Computed values

ScGd2H3S3 (space group No. 187) by DFT (r2SCAN) -> elastic shear modulus 71 GPa, Young modulus 171 GPa
V2SiB2 (space group No. 65) by DFT (r2SCAN) -> elastic shear modulus 134 GPa, Young modulus 338 GPa
AuCs (space group No. 221) by r2SCAN+rVV10 -> elastic shear modulus 9.2 GPa, Young modulus 23.5 GPa
BaSiN2 (space group No. 15) by r2SCAN+rVV10 -> elastic shear modulus 33 GPa, Young modulus 88 GPa